Calculated properties

Sc5TaRu6 (Cmmm) by r2SCAN => N(E_F) including spin-orbit coupling 0.58 per eV per atom, cohesive energy with SOC 5.98 eV atom⁻¹
a-SiC₀.₆₉₅ (mass density 2.474 g cm⁻³) by r2SCAN+rVV10 (remark: a learned potential made the glass) => 300 K min. thermal conductivity (Cahill-Pohl) 1.4 W m-1 K-1, Cahill minimum lattice thermal conductivity κ_min at high temperature 1.9 W m-1 K-1, longitudinal speed of sound 8.91 km s⁻¹, transverse sound velocity 5.64 km s⁻¹
MnS(112̄0) surface (P6₃/mmc) by r2SCAN+U => valence band maximum below the vacuum level 5.9 eV
YHBrI (P6₃mc) by LDA (remark: without LO-TO splitting) => highest optical phonon frequency at Γ 1094 cm-1
Yb8Cl17 (C2/c) by r2SCAN => mean atomic volume 24 Å3/atom
Mg₂LuNbO₆ (R3) by LDA => theoretical E_g 3.7 eV
CrB-type YSi (Cmcm) by mBEEF => mean atomic volume 22 Å3/atom
AuSbAs (P2₁3), fixed AuBiAs cell by PBEsol => B_0 72 GPa
Sr₄CoRe₂O₁₂ (R3̄m) by HSE06 => ε_∞ 4.67, optical index n 2.16, n_max − n_min 0.027, reflectance in the transparent region below the gap 0.135, electronic part of the polarisability (α_el) 31.2 Å³ per formula unit
Hf3TaRu4 (P4/mmm) by r2SCAN => elastic constant C11 361 GPa, elastic constant C12 161 GPa, elastic constant C13 144 GPa, elastic constant C33 378 GPa, elastic constant C44 87.2 GPa, elastic constant C66 87.6 GPa
TiAsS (Immm) by r2SCAN => density of electronic states at ε_F 0.15 per eV per atom
CoAuO₂ (P6₃/mmc) by r2SCAN+U => elastic constant C11 335 GPa, elastic constant C12 118 GPa, elastic constant C13 138 GPa, elastic constant C33 487 GPa, elastic constant C44 39.3 GPa
Rb₄AuCl₃ (Cmmm) by HSE06 => theoretical E_g 4.0 eV
ordered In₀.₁₂₅Ga₀.₈₇₅As (F4̄3m), As on the Ga site, 24g site at (0.0, 0.25, 0.25) by r2SCAN with HSE06 band edges (remark: further charges may be stable) => number of unpaired electrons in the +1 charge state 1, number of unpaired electrons in the 0 charge state 0.00
Ca2Mg3Pd2 (C2/m) by r2SCAN => electric field gradient V_zz at Ca -2.02 ×10²¹ V/m², electric field gradient asymmetry η at the calcium nucleus 0.52, absolute value of eQV_zz/h at the calcium nucleus 1.99 MHz, highest-frequency Ca NQR line 0.414 MHz, electric field gradient V_zz at Pd -5.16 ×10²¹ V/m², electric field gradient asymmetry η at the palladium nucleus 0.73
amorphous Si86Zr14 oxynitride with 66% N by r2SCAN+rVV10 (remark: a learned potential made the glass) => density ρ 3.320 g/cm3, modulus of elasticity in tension 186.358 GPa, mean cationic coordination number ⟨CN⟩ 4.273, mean bond distance 1.799 Å, formation energy -1.726 eV atom⁻¹